Computed values

With r²SCAN+rVV10, we obtain for C₁₈H₁₄CuN₈O₈S₂ (P1̄) an electron mass (at 4° from b) of 11 m_e and an electron mass (at 5° from the normal to the bc plane) of 36 m_e.

Calculations on Fe₂O₄Ti (C2/c) with r²SCAN+U yield an electron mass (at 4° from the normal to the bc plane) of 1.6 m_e, an electron mass (along b) of 2.5 m_e and an electron mass (at 4° from c) of 4.4 m_e.

Calculations on O₆SrV₂ (C222) with DFT-r2SCAN yield an electron mass (along b) of 2.4 m_e, an electron mass (along a) of 4.9 m_e and an electron mass (along c) of 10 m_e.

With DFT-r2SCAN, we obtain for Ca₃Mn₂N₄ (Pnna) an electron mass (along b) of 8.5 m_e, an electron mass (along c) of 11 m_e and an electron mass (along a) of 16 m_e.

With r²SCAN+rVV10, we obtain for Bi₂S₄Sn (Pnma) an electron mass (along b) of 0.22 m_e, an electron mass (along c) of 0.26 m_e and an electron mass (along a) of 0.42 m_e.

Calculations on Cs₂DyS₄Tb (P3̄m1) with r²SCAN+rVV10 yield an electron mass (in the ab plane) of 0.47 m_e and an electron mass (along c) of 0.56 m_e.

With DFT-r2SCAN, we obtain for AuS₄V₂ (Imm2) an electron mass (along c) of 3.2 m_e and an electron mass (along a) of 3.7 m_e.

Calculations on Cl₆LiOs (C2/m) with r²SCAN+rVV10 yield an electron mass (along [101]) of 1.5 m_e, an electron mass (along [10−1]) of 12 m_e and an electron mass (along b) of 13 m_e.

With r²SCAN+rVV10, we obtain for CsHSn (P2₁/m) an electron mass (along b) of 0.085 m_e, an electron mass (at 8° from [101]) of 0.74 m_e and an electron mass (at 10° from [10−1]) of 2.4 m_e.

Calculations on F₇Na₂NiV (Imma) with r²SCAN+U yield an electron mass (along b) of 25 m_e.

Calculations on AsCs₂F₅O (I4mm) with DFT-r2SCAN yield an electron mass (in the ab plane) of 0.86 m_e and an electron mass (along c) of 0.82 m_e.

With r²SCAN+U, we obtain for MgMn₄Nb₄O₂₄Ta₄ (P2) an electron mass (at 4° from [10−1]) of 11 m_e, an electron mass (at 23° from the normal to the bc plane) of 19 m_e and an electron mass (along b) of 33 m_e.